r2SCAN meta-GGA gives Y2RhIrGe2 (space group Pmc21) a bulk modulus B0 of 136 GPa.

r2SCAN meta-GGA gives PdAu6In (space group I4/mmm) a bulk modulus B0 of 147 GPa.

r2SCAN+rVV10 gives GaAl2Te3 (space group C2/m) a bulk modulus B0 of 22 GPa.

PET-OMat-S+D3(BJ) (machine-learned potential) predicts that AgCuAl2Te4 (space group I-42m) has a bulk modulus B0 of 53 GPa.

r2SCAN+U predicts that Au3Cr7O12 (space group P-31m, #162) has a bulk modulus B0 of 162 GPa.

r2SCAN+rVV10 gives VOF3 (space group Cm, #8) a bulk modulus B0 of 23 GPa.

r2SCAN meta-GGA predicts that Sr2PdAuAl4 (space group Amm2) has a bulk modulus B0 of 57 GPa.

r2SCAN+rVV10 gives Sr2ZnBi5 (space group I4mm, #107) a bulk modulus B0 of 26 GPa.

r2SCAN+U predicts that Ti2SiO6 (space group P4_2/mnm, #136) has a bulk modulus B0 of 254 GPa.

r2SCAN meta-GGA gives InAlPAs (space group P3m1, #156) a bulk modulus B0 of 71 GPa.

r2SCAN+D4 predicts that Pt3Te (space group I4/mmm) has a bulk modulus B0 of 68 GPa.

DFT (PBEsol) gives Fr2TlInBr6 (space group Fm-3m, #225) a bulk modulus B0 of 19 GPa.

r2SCAN meta-GGA predicts that Li3Ga2 (space group R-3m, #166) has a bulk modulus B0 of 42 GPa.

r2SCAN+rVV10 predicts that Mn6SiPo4 (space group I4/mmm, #139) has a bulk modulus B0 of 24 GPa.

r2SCAN+rVV10 predicts that BiS (space group Cm, #8) has a bulk modulus B0 of 33 GPa.

DFT (PBEsol) predicts that PtPdCo3Ni (space group R3m, #160) has a bulk modulus B0 of 230 GPa.

r2SCAN meta-GGA gives Sc3C2F (space group Immm, #71) a bulk modulus B0 of 135 GPa.

r2SCAN meta-GGA gives ScZrRuZn (space group P4mm, #99) a bulk modulus B0 of 120 GPa.

r2SCAN+rVV10 predicts that CsTe4 (space group P21/c) has a bulk modulus B0 of 18 GPa.

r2SCAN meta-GGA predicts that Nb2V4O9 (space group Cc) has a bulk modulus B0 of 176 GPa.

r2SCAN meta-GGA gives Hf2FeRh (space group P4/mmm, #123) a bulk modulus B0 of 172 GPa.

r2SCAN+rVV10 predicts that NbAu3 (space group P4/mmm) has a bulk modulus B0 of 178 GPa.

PET-OMat-S (machine-learned potential) gives Na2Ta2Se3S (space group P3m1) a bulk modulus B0 of 69 GPa.

r2SCAN meta-GGA predicts that Mg3Ti2VN6 (space group P-1, #2) has a bulk modulus B0 of 188 GPa.

DFT (PBEsol) predicts that Ti4AuC2Sb (space group P-6m2, #187) has a bulk modulus B0 of 163 GPa.

r2SCAN meta-GGA gives Mn2Fe7Si3 (space group P3m1) a bulk modulus B0 of 161 GPa.

r2SCAN meta-GGA predicts that Mg2W3N5 (space group P-6m2) has a bulk modulus B0 of 296 GPa.

r2SCAN meta-GGA gives Ge5Se4S (space group C2/m, #12) a bulk modulus B0 of 63 GPa.

r2SCAN meta-GGA gives MnNi2AuN (space group P4/mmm, #123) a bulk modulus B0 of 195 GPa.

r2SCAN+U+rVV10 predicts that K6Na2MnMo6O24·12H2O (space group R-3m) has a bulk modulus B0 of 39 GPa.

SevenNet-l3i5 (machine-learned potential) predicts that CaCuF6 (space group R-3, #148) has a bulk modulus B0 of 15 GPa.

r2SCAN+U gives Mn2Fe3F13 (space group Cmmm, #65) a bulk modulus B0 of 81 GPa.